monoclinic lanthanum gallium silicide (La₂Ga₃Si₂) (C2/m) by r²SCAN -> formation energy relative to the convex hull 174 meV/atom, energy of cohesion 4.22 eV atom⁻¹, DOS at E_F 0.34 per eV per atom, bare Sommerfeld coefficient 5.53 mJ/(mol K²), mass density 5.87 g cm⁻³
tetragonal Cu₂TlTeSe (I4mm) by r²SCAN -> formation energy relative to the convex hull 0.0 meV/atom, energy of cohesion 3.20 eV atom⁻¹, DOS at E_F 0.27 per eV per atom, bare Sommerfeld coefficient 3.20 mJ/(mol K²), mass density 7.72 g cm⁻³, formation energy E_f calculated with spin–orbit coupling (SOC) -0.241 eV atom⁻¹
monoclinic intermetallic ZrNi₄Al₂ (P2₁/m) by r²SCAN -> formation energy relative to the convex hull 91 meV/atom, energy of cohesion 5.01 eV atom⁻¹, DOS at E_F 0.51 per eV per atom, bare Sommerfeld coefficient 8.47 mJ/(mol K²), mass density 6.86 g cm⁻³
monoclinic intermetallic La₆Rh₂In (C2/m) by r²SCAN -> formation energy relative to the convex hull 60 meV/atom, energy of cohesion 4.62 eV atom⁻¹, DOS at E_F 0.79 per eV per atom, bare Sommerfeld coefficient 16.65 mJ/(mol K²), mass density 7.17 g cm⁻³